Calculated properties

sodium bismuth titanate (NaBiTi2O6) (R3) by SevenNet-0 (machine-learned potential) -> unit cell volume (hexagonal axes, 30 atoms) 364.9 Å³, volume per atom 12.16 Å³
HfZrTaSe6 (Cm) by r²SCAN+D3(BJ) -> cell volume V (18 atoms) 433.6 Å³
In2Ga2SSe5 (P-3m1) by BEEF-vdW -> unit cell volume 260.1 Å³, number of atoms in the cell 10
MoBe3 (R-3m) by r²SCAN -> volume of the conventional unit cell (hexagonal axes, 36 atoms) 346.3 Å³